compound & symmetry & functional & remark & result \\
\hline
V$_3$RhS$_4$ & C2/m, monoclinic & r2SCAN meta-GGA & - & magnetic moment 0.00 μB/formula unit \\
Sr$_5$Ge$_3$ & I4/mcm, tetragonal & r2SCAN meta-GGA & - & total spin moment per formula unit 0.00 μB \\
Ru$_3$Co$_3$Ge$_2$Si & P-62m, hexagonal & optB88-vdW & another spin order may be lower & net magnetic moment per f.u. 5.39 μ_B \\
HgCu$_2$O$_4$ & I4$_1$/a, tetragonal & r2SCAN meta-GGA & - & magnetic moment per formula unit 0.00 μB \\
Ti4VO8 & P1 & r²SCAN+U & - & total magnetic moment 0.00 μB/formula unit \\
CuZnNiTeO6 & Ibca & r2SCAN meta-GGA & - & magnetic moment per formula unit 0.00 μB \\
CdPdCl4 & P-42c & r2SCAN meta-GGA & - & magnetic moment per formula unit 0.00 μB \\
Cd$_2$HgS$_3$ & Cc, monoclinic & r2SCAN meta-GGA & - & total magnetic moment per formula unit 0.00 μB \\
Ni$_2$LiNaI$_2$O$_{12}$ & P2, monoclinic & r²SCAN+U+rVV10 & - & magnetic moment 0.00 μB per formula unit \\
Ag$_{3}$Bi$_{2}$Pr & P$\bar{3}$m1, trigonal & TASK & another spin order may be lower & total magnetic moment 2.14 μB per formula unit \\
Pt$_3$Fe$_{13}$ & Pm-3m, cubic & r2SCAN meta-GGA & - & total spin moment per formula unit 39.01 μB \\
LaVBN & P4/nmm & DFT (PBE) & - & total spin moment 0.50 μB/formula unit \\